Computed values

compound  symmetry  method  remark  result
rhombohedral ScInO₃  R-3  r²SCAN  -  vibrational entropy at 50 K 4.0 J/(mol K); vibrational entropy at 100 K 19.0 J/(mol K); vibrational entropy at 200 K 58.0 J/(mol K); vibrational entropy at 298 K 93.0 J/(mol K); vibrational entropy at 600 K 168.5 J/(mol K); vibrational entropy at 1000 K 230.0 J/(mol K)
rhombohedral Sc₈P₃NSe₄  R-3m  r²SCAN  -  energy above the convex hull 85 meV atom⁻¹; cohesive energy 5.39 eV per atom; total density of states (TDOS) at EF 0.39 per eV per atom; Sommerfeld constant without mass enhancement 14.7 mJ/(mol K²); ρ 4.37 g/cm^3
NaMgCl3  R-3  r²SCAN  -  vibrational entropy at 50 K 15.5 J/(mol K); vibrational entropy at 100 K 53.5 J/(mol K); vibrational entropy at 200 K 118.5 J/(mol K); vibrational entropy at 298 K 163.5 J/(mol K); vibrational entropy at 600 K 247.5 J/(mol K); vibrational entropy at 1000 K 310.5 J/(mol K)
Y3ZnGa3Sn2  P-62m  r²SCAN  -  energy above the convex hull 139 meV atom⁻¹; cohesive energy 3.79 eV per atom; total density of states (TDOS) at EF 0.37 per eV per atom; Sommerfeld constant without mass enhancement 7.92 mJ/(mol K²); ρ 6.47 g/cm^3; ΔEf with SOC -0.584 eV per atom
rhombohedral Ni₃Au₂Al₂  R-3m  r²SCAN  -  energy above the convex hull 99 meV atom⁻¹; cohesive energy 4.32 eV per atom; total density of states (TDOS) at EF 0.49 per eV per atom; Sommerfeld constant without mass enhancement 8.19 mJ/(mol K²); ρ 10.73 g/cm^3; ΔEf with SOC -0.330 eV per atom
tetragonal Fe₃GaIn₂  P4/mmm  PBEsol+DMFT  -  Sommerfeld parameter γ 78.30 mJ/(mol K²)
ScAu5  P-62m  r²SCAN  -  energy above the convex hull 71 meV atom⁻¹; cohesive energy 3.94 eV per atom; total density of states (TDOS) at EF 0.54 per eV per atom; Sommerfeld constant without mass enhancement 7.62 mJ/(mol K²); ρ 15.94 g/cm^3; ΔEf with SOC -0.425 eV per atom
trigonal V₃Fe₈Al  P3m1  r²SCAN  -  energy above the convex hull 147 meV atom⁻¹; cohesive energy 4.60 eV per atom; total density of states (TDOS) at EF 0.95 per eV per atom; Sommerfeld constant without mass enhancement 26.8 mJ/(mol K²); ρ 6.83 g/cm^3
Rh4AuZnGa2  P4/mmm  r²SCAN  -  energy above the convex hull 109 meV atom⁻¹; cohesive energy 4.47 eV per atom; total density of states (TDOS) at EF 0.79 per eV per atom; Sommerfeld constant without mass enhancement 14.80 mJ/(mol K²); ρ 11.99 g/cm^3; ΔEf with SOC -0.435 eV per atom
Ba3Cu2  P4/mbm  r²SCAN  -  energy above the convex hull 82 meV atom⁻¹; cohesive energy 2.73 eV per atom; total density of states (TDOS) at EF 0.57 per eV per atom; Sommerfeld constant without mass enhancement 6.75 mJ/(mol K²); ρ 4.90 g/cm^3
Ni3Ga2Al  P-3m1  r²SCAN  -  energy above the convex hull 24 meV atom⁻¹; cohesive energy 4.34 eV per atom; total density of states (TDOS) at EF 0.41 per eV per atom; Sommerfeld constant without mass enhancement 5.82 mJ/(mol K²); ρ 8.00 g/cm^3
tetragonal HfMn₄Ni₁₅  P4/mmm  r²SCAN  -  energy above the convex hull 19 meV atom⁻¹; cohesive energy 4.70 eV per atom; total density of states (TDOS) at EF 0.41 per eV per atom; Sommerfeld constant without mass enhancement 19.4 mJ/(mol K²); ρ 9.25 g/cm^3; ΔEf with SOC -0.244 eV per atom
monoclinic AlTiBO₅  P2₁/c  r²SCAN+U, harmonic, at constant volume  -  CV at 298 K (harmonic, r²SCAN+U) 121.6 J/(mol K)
melt-quenched amorphous W₀.₈N₀.₂  -  r²SCAN  a learned potential made the glass  total density of states (TDOS) at EF 0.53 per eV per atom; unrenormalised electronic heat capacity coefficient 1.4 ×10⁻⁴ k_B/K per atom
cubic OsPdP  F-43m  PBEsol+DMFT  -  Sommerfeld parameter γ 2.664 mJ/(mol K²)
tetragonal Lu₂ZrRh  P4/mmm  PBEsol+DMFT  -  Sommerfeld parameter γ 10.096 mJ/(mol K²)
orthorhombic TiPd₂Pt  Amm2  r²SCAN  -  energy above the convex hull 15 meV atom⁻¹; cohesive energy 5.40 eV per atom; total density of states (TDOS) at EF 0.28 per eV per atom; Sommerfeld constant without mass enhancement 2.64 mJ/(mol K²); ρ 12.74 g/cm^3; ΔEf with SOC -0.751 eV per atom
hexagonal Mn₂Cu₃Sb₄  P6₃/mmc  r²SCAN  -  energy above the convex hull 90 meV atom⁻¹; cohesive energy 3.16 eV per atom; total density of states (TDOS) at EF 0.27 per eV per atom; Sommerfeld constant without mass enhancement 5.76 mJ/(mol K²); ρ 7.78 g/cm^3; ΔEf with SOC -0.011 eV per atom
a-Fe₆₅B₂₅Si₁₀  -  r²SCAN  a learned potential made the glass  phonon contribution to the entropy at 300 K 2.78 k_B per atom; energy of zero-point motion 54.3 meV atom⁻¹
orthorhombic WRh₂Pd  Pmmn  r²SCAN  -  energy above the convex hull 41 meV atom⁻¹; cohesive energy 5.92 eV per atom; total density of states (TDOS) at EF 0.66 per eV per atom; Sommerfeld constant without mass enhancement 6.20 mJ/(mol K²); ρ 14.4 g/cm^3; ΔEf with SOC -0.176 eV per atom
LuAlO3  Pnma  r²SCAN, quasi-harmonic to first order, at constant pressure, with the electrons' part, if any  -  Cp(300 K) from r2SCAN 91.5 J/(mol K)
monoclinic Sr₆IrZn₂  P2₁/c  r²SCAN  -  energy above the convex hull 66 meV atom⁻¹; cohesive energy 2.46 eV per atom; total density of states (TDOS) at EF 0.64 per eV per atom; Sommerfeld constant without mass enhancement 13.68 mJ/(mol K²); ρ 4.01 g/cm^3; ΔEf with SOC -0.128 eV per atom
Ba2CuZrS5  Cmc21  r²SCAN+rVV10  -  energy above the convex hull 67 meV atom⁻¹; cohesive energy 5.09 eV per atom; total density of states (TDOS) at EF 0.40 per eV per atom; Sommerfeld constant without mass enhancement 8.46 mJ/(mol K²); ρ 4.48 g/cm^3
melt-quenched amorphous Te₅₀Se₃₉Sb₁₁  -  r²SCAN+rVV10  a learned potential made the glass  phonon contribution to the entropy at 300 K 5.85 k_B per atom; energy of zero-point motion 18.9 meV atom⁻¹